{"compound": "BiLi2Rb2Cs2Sb", "space_group": "Pm", "method": "WC", "remark": "doubtful: it includes the strain energy of another functional's geometry", "E_mix (ref. CsRbLiSb and CsRbLiBi, both P21/m) [meV per atom]": 0.224}